First-principles data

When BaSnSb2S6 (space group C2/c) is calculated with r2SCAN, the unit-cell volume is 1188 Å³ and the number of formula units Z is 4. We ran PET-OMat-S (machine-learned potential) on WC2 (space group R-3m) and found that its cell volume (hexagonal axes) is 78.32 Å³ and its number of formula units Z is 3. When Hf2CuGe (space group P21/m) is calculated with MACE-MPA-0 (machine-learned potential), the cell volume is 141.1 Å³ and the number of formula units Z is 2. When MoPt3Si4 (space group Pnma) is calculated with r2SCAN, the conventional cell volume (Z = 4) is 473.0 Å³ and the volume per atom is 14.78 Å³. When BiRuO3 (space group R3c) is calculated with PBE, the cell volume (hexagonal axes) is 370.1 Å³ and the number of atoms in the cell is 30. We ran r²SCAN-L on LaMo2B2N (space group I4/mmm) and found that its cell volume (Z = 2) is 164.3 Å³. We ran r2SCAN on Fe4Cu2Be9Si3 (space group C2) and found that its volume of the conventional unit cell (36 atoms) is 337.3 Å³. We ran PBEsol on AlB2N3 (space group Cmc21) and found that its unit cell volume is 172.4 Å³ and its number of atoms in the cell is 24.